Task: estimate the r²SCAN+D4 result for mercury hydroxyfluoride (Hg(OH)F) (No. 19).
Answer: unit cell volume (Z = 4) 201.4 Å³

Q: What does PBEsol give for TiSiC2 (No. 156)?
A: The unit cell volume (Z = 3) is 138.5 Å³.

Q: What does SevenNet-l3i5 (machine-learned potential) give for BST 50/50 (BaSrTi2O6) (No. 160)?
A: The unit cell volume (hexagonal axes) is 388.6 Å³, the number of atoms in the cell is 30 and the volume per atom is 12.95 Å³.

Q: What does r²SCAN+rVV10 give for GaCl (C2/m)?
A: The unit cell volume (8 atoms) is 212.6 Å³ and the volume per atom is 26.58 Å³.